First-principles data

CaPd3In2 intermetallic in No. 194 by DFT (r2SCAN) => Re(ε) at 633 nm -9.0, optical dielectric constant (imaginary part, 633 nm) 7.1
Y2ZnAl3 intermetallic in No. 194 by DFT (r2SCAN) => D(EF) 0.72 per eV per atom
Y3Rh4Hg intermetallic in No. 166, (10-11)-oriented surface by DFT-PBEsol => electron work function 3.73 eV
Rb2MnF5 (rubidium manganese fluoride) in No. 123 by r²SCAN+U => magnetic transition temperature (MFA) 171 K, Curie–Weiss θ -174 K, spin-wave bandwidth 22 meV, largest spin-wave velocity 14 km/s, velocity of the slowest spin waves 0.84 km/s; vs experiment: Curie-Weiss temperature = -400 K (magnetic susceptibility)
SrLaAgTe3 (strontium lanthanum silver telluride) in No. 62 by r²SCAN+rVV10 => principal EFG component Vzz at the Ag site 2.58 ×10²¹ V/m², (Vxx − Vyy)/Vzz at the Ag site 0.15, principal EFG component Vzz at the Sr site -2.02 ×10²¹ V/m², (Vxx − Vyy)/Vzz at the Sr site 0.30, Sr quadrupolar coupling constant CQ (absolute value) 14.9 MHz, maximum strontium nuclear quadrupole resonance (NQR) frequency 2.46 MHz
CaMg5Zn3P6 (calcium magnesium zinc phosphide) in No. 157, (2-1-12)-oriented surface by DFT (r2SCAN) => surface formation energy 0.76 J/m²
P63/mmc Nb2AlC(0001)/R-3m HgIn(10-14) interface by r²SCAN+rVV10 => work of separation 3.00 J/m², minimum interfacial distance 2.87 Å, ΔΦ (Nb2AlC relative to HgIn) 0.63 eV
Au8In2Ge (gold indium germanide) in No. 71 by DFT (r2SCAN) => average Bader volume of Au 19.9 Å³, average Bader volume of In 17.4 Å³, average Bader volume of Ge 15.5 Å³
gallium germanium telluride (GaGeTe) in No. 166 by r²SCAN+D4 => barrier height for layer gliding 1.52 meV/Å^2, interlayer sliding barrier (at the harder gap if there are two) 1.52 meV/Å^2
Y3Ni2In3 intermetallic in No. 189, (10-10)-oriented surface, terminated by half a layer of YIn, with In beneath by DFT (r2SCAN) => outward relaxation of surface Y atoms relative to the slab center -0.26 Å, outward relaxation of surface In atoms relative to the slab center -0.04 Å
CaMnOS in Pnma by DFT (r2SCAN) => TN 252 K, magnetic transition temperature (MFA) 628 K, Curie–Weiss θ -687 K, spin-wave bandwidth 64 meV, largest spin-wave velocity 22 km/s
FrLiTe (francium lithium telluride) in No. 129 by r²SCAN+rVV10 shifted to the HSE06 gap => theoretical offset of the absorption onset above the band gap 0.13 eV, E_onset (direct absorption, α = 10/μm) 3.42 eV, direct contribution to the absorption coefficient at 589 nm 0.00 per μm, η_max of an ideal 0.5 μm thick solar cell (direct transitions only) 7.0 %
CuMn2Se4 (copper manganese selenide) in No. 227 by hybrid DFT (HSE06) => theoretical energy gap for one spin direction 1.56 eV
C7H12O4 in No. 2 by r²SCAN+rVV10 => electron density-of-states effective mass 11 mₑ, effective density of states at the conduction band edge at 300 K 8.6e+20 cm^-3, energy offset of the second conduction band from the first 0.18 eV, hole mass 23 mₑ, mdh* 17 mₑ, VB effective density of states at 300 K 1.7e+21 cm^-3
Sc2ZrIn in P4/mmm, +1% biaxial strain in the (001) plane by PET-OMAD-S (machine-learned potential) (remark: doubtful: it relaxed to a cell whose proportions differ from the given one's by over 8%) => volume per atom 22.4 Å^3/atom
CoNiBe2 intermetallic in No. 139 by DFT (r2SCAN) => ρ(300 K) for 8 nm × 8 nm wire (r2SCAN, SOC-corrected where applicable) 13.9 uOhm cm, electron Drude lifetime τD at T = 300 K from r2SCAN, with spin–orbit correction if any 37.3 fs, phonon-limited resistivity at 77 K from the Ziman formula (r2SCAN, including any spin-orbit correction) 0.28 uOhm cm, Drude plasma frequency from r2SCAN, SOC-corrected where applicable 5.93 eV, d ln ρe-ph/dT at T = 300 K (r2SCAN, SOC-corrected where applicable) 0.442 % per K, resistivity anisotropy ρ_max/ρ_min (r2SCAN, with any spin-orbit correction) 1.06